DFT results

formula	space group	method	direct absorption onset at α = 10 μm⁻¹ [eV]	direct optical absorption coefficient α at λ = 589 nm [per μm]	photovoltaic efficiency limit of a 0.5 μm film from direct optical transitions [%]
K<sub>3</sub>HSe	Pm-3m	r2SCAN+rVV10 shifted to the HSE06 gap	4.36	0.00	0.0
ZnMnIn<sub>2</sub>F<sub>6</sub>	Fm-3m	r2SCAN+U shifted to the HSE06 gap	4.15	0.00	0.0
Fr<sub>2</sub>KGdBr<sub>6</sub>	Fm-3m	r2SCAN+rVV10 shifted to the HSE06 gap	6.54	0.00	0.0
RbK₂CrH₆	Fm3̄m, No. 225	r2SCAN shifted to the HSE06 gap	5.93	0.00	0.0
K<sub>2</sub>Zn<sub>2</sub>(SO<sub>4</sub>)<sub>3</sub> langbeinite	-	r2SCAN shifted to the HSE06 gap	8.49	0.00	0.0
Co<sub>4</sub>B<sub>6</sub>O<sub>13</sub>	I-43m	r2SCAN+U shifted to the HSE06 gap	5.07	0.00	0.0
pyrochlore Eu<sub>2</sub>Sn<sub>2</sub>O<sub>7</sub>	-	r2SCAN shifted to the HSE06 gap	3.32	0.00	2.8